Simulation summary

[PBEsol+DMFT] VAl (space group R-3m): γ = 6.478 mJ/(mol K²)
[PBEsol+DMFT] Pd6SbTe2 (space group I4mm), (001) in-plane biaxial strain of +1%, no out-of-plane cell relaxation: γ = 8.964 mJ/(mol K²)
[PBEsol+DMFT] FeB2 (iron diboride) (space group R-3m): γ = 5.241 mJ/(mol K²)
[PBEsol+DMFT] WNiSe4 (space group P2/c), +0.75% axial strain in the [100] direction: γ = 12.222 mJ/(mol K²)
[PBEsol+DMFT] Pt3PdCo4 (space group Cm): γ = 148.96 mJ/(mol K²)
[PBEsol+DMFT] IrCo5 (space group P4/mmm): γ = 74.82 mJ/(mol K²)
[PBEsol+DMFT] Mo3B4 (space group Immm): γ = 8.400 mJ/(mol K²)
[PBEsol+DMFT] CuNi2Co (space group P4/mmm): γ = 80.16 mJ/(mol K²)
[PBEsol+DMFT] RuTiSr2O6 (space group P4/mmm): γ = 29.21 mJ/(mol K²)
[PBEsol+DMFT] Pt4Cr (space group I4/m), at the lattice parameters of CrRh4: γ = 22.815 mJ/(mol K²)
[PBEsol+DMFT] GaMoTa2 (space group P4/mmm): γ = 6.844 mJ/(mol K²)
[PBEsol+DMFT] Al5Ti4 (space group I4/mmm), (110) facet, 6.1 Å thick film: γ = 38.466 mJ/(mol K²)
[PBEsol+DMFT] Al3Co2 (space group P-3m1), +2% equibiaxial strain in (11-20): γ = 14.255 mJ/(mol K²)
[PBEsol+DMFT] Rh2MgIn (space group P4/mmm): γ = 3.636 mJ/(mol K²)
[PBEsol+DMFT] Co2TmGe2 (space group I4/mmm): γ = 8.785 mJ/(mol K²)
[PBEsol+DMFT] Nb2CSb MAX phase: γ = 7.424 mJ/(mol K²)
[PBEsol+DMFT] ordered W0.5Mo0.5O2 (space group Cmmm), -2.25% axial strain in the [001] direction: γ = 2.178 mJ/(mol K²)
[PBEsol+DMFT] NiIrMnCr (space group Pmmm) (remark: not the ground state): γ = 21.456 mJ/(mol K²)
[PBEsol+DMFT] Ni3IrY2 (space group R-3m): γ = 21.474 mJ/(mol K²)
[PBEsol+DMFT] NbTa4CrB6 (space group P2/m), at the lattice parameters of CrTa4NbC6: γ = 8.45 mJ/(mol K²)
[PBEsol+DMFT] Mo2N (space group Pmmn): γ = 2.907 mJ/(mol K²)
[PBEsol+DMFT] L12 Ir3V: γ = 5.564 mJ/(mol K²)
[PBEsol+DMFT] MoV3 (space group Fm-3m): γ = 17.060 mJ/(mol K²)
[PBEsol+DMFT] VHfS2Se2 (space group P2/m): γ = 27.552 mJ/(mol K²)